Crystal & Space group & Method & Ideal polarisation reversal field [MV/cm] \\
\hline
DyBiOS$_{2}$ & P4/nmm, No. 129 & a symmetry test for polarity (on r²SCAN's structure) & 0.0 \\
tetragonal barium tin tetrafluoride & - & a symmetry test for polarity (on r²SCAN+rVV10's structure) & 0.0 \\
Ge$_{5}$Te$_{4}$I$_{2}$ & Cm, No. 8 & a switching path & 1.6 \\
Na3YF6 & Pc & a switching path (energies and Berry phases in r²SCAN) & 14.7 \\